Simulation summary

According to r2SCAN+rVV10, ilmenite FeTiO$_{3}$ in R$\bar{3}$, #148 has a net magnetic moment of 4.0 μB per formula unit.
At the mBEEF level, MgTi$_{2}$Au$_{3}$ in P4/mmm, #123 (remark: doubtful; another spin order may be lower) shows a total spin moment of 2.42 μB/formula unit.
According to r2SCAN+U, Bi$_{2}$FeO$_{5}$ in P2$_{1}$, #4 has a total spin moment of 0.00 μB/formula unit.
According to DFT (r2SCAN), V$_{3}$Rh$_{5}$Pd in P6$_{3}$/mcm, #193 has a magnetic moment of 1.96 μB/formula unit.
According to r2SCAN+rVV10, Mg$_{2}$HgO$_{3}$ in P3m1, #156 has a net magnetic moment of 0.00 μB/formula unit.
According to r2SCAN+U, MgMo$_{2}$O$_{7}$ in P2$_{1}$/c, #14 has a net magnetic moment of 0.00 μB/formula unit.
At the r2SCAN+D4 level, NbMoSb$_{3}$Se$_{2}$S$_{2}$ in P$\bar{1}$, #2 shows a total spin moment of 0.00 μB per formula unit.
According to DFT-PBEsol, Mn$_{6}$GaSn in P4/mmm, #123 (remark: not the ground state; doubtful: the cells may be in different spin or electronic states, so their differences needn't come from the stated change) has a total magnetic moment per formula unit of 8.07 μB.
At the DFT (r2SCAN) level, IrSbS in Pca21 shows a total magnetic moment of 0.00 μB per formula unit.
At the DFT (r2SCAN) level, CaB$_{2}$O$_{4}$ in P2$_{1}$/c, #14 shows a magnetic moment per formula unit of 0.00 μB.
According to DFT (r2SCAN), Ba$_{4}$Pb$_{3}$Ti$_{4}$Nb$_{4}$O$_{24}$ in P$\bar{4}$3m, #215 has a total magnetic moment per formula unit of 0.00 μB.
According to DFT-PBEsol, Rh2CoGe in I4/mmm has a net magnetic moment of 2.13 μB/formula unit.
According to DFT (r2SCAN), In2WO4 in Fd-3m has a net magnetic moment of 0.00 μB per formula unit.
At the HSEsol level, Ag$_{4}$SnGe$_{3}$P$_{4}$H$_{12}$I$_{8}$Br$_{4}$ in P1, #1 shows a total magnetic moment per formula unit of 0.00 μB.
At the vdW-DF3-opt2 level, GeSi$_{16}$Se$_{15}$S$_{16}$ in P1, #1 shows a net magnetic moment of 0.00 μB per formula unit.
According to r2SCAN+rVV10, HfMo2 in Fd-3m has a magnetic moment per formula unit of 0.00 μB.
According to DFT (r2SCAN), Sr$_{2}$IrO$_{5}$ in Pnma, #62 has a total spin moment of 0.00 μB per formula unit.
According to DFT (r2SCAN), Ta$_{3}$NiH$_{4}$ in R3c, #161 has a total spin moment per formula unit of 0.00 μB.
At the AM05 level, RhNi$_{2}$Ag in P3m1, #156 (remark: another spin order may be lower) shows a total spin moment of 1.88 μB/formula unit.
According to r2SCAN+rVV10, NaMg4P3 in P4/mmm has a total spin moment of 0.00 μB/formula unit.
At the DFT (r2SCAN) level, CeCd$_{3}$P$_{3}$ in P6$_{3}$/mmc, #194 shows a net moment of 0.00 μB/formula unit.
According to DFT (r2SCAN), K2TiO3 in Cmcm has a total magnetic moment per formula unit of 0.00 μB.
According to DFT-PBEsol, V$_{4}$SiC$_{2}$ in Cmcm, #63 has a total magnetic moment of 0.00 μB/formula unit.
According to DFT (r2SCAN), NdBC in I4mm (remark: another spin order may be lower) has a net magnetic moment of 3.05 μB per formula unit.
According to DFT (r2SCAN), Li$_{4}$TaNb$_{3}$O$_{12}$ in R3, #146 has a net magnetic moment of 0.00 μB per formula unit.
According to DFT (r2SCAN), Rh6CuNiAl4 in I4/mmm (remark: another spin order may be lower) has a magnetic moment per formula unit of 1.80 μB.
At the DFT (r2SCAN) level, HfW$_{2}$Fe$_{9}$ in R$\bar{3}$m, #166 shows a total spin moment of 20.61 μB/formula unit.
At the LDA (VWN) level, NdSF in P4/nmm (remark: other calculations of this phase find no net moment) shows a total magnetic moment per formula unit of 3.0 μB.
According to r2SCAN+rVV10, TlHfSe2 in P3m1 has a net magnetic moment of 0.00 μB/formula unit.
At the r2SCAN+rVV10 level, CoCr$_{3}$Te$_{8}$ in C2/m, #12 shows a magnetic moment of 0.00 μB/formula unit.
According to DFT-PBEsol, LaIrB in P2$_{1}$/c, #14 has a magnetic moment of 0.00 μB/formula unit.
According to optB88-vdW, NdOsI in P$\bar{3}$m1, #164 (remark: 4f moments left out) has a total spin moment of 0.00 μB/formula unit.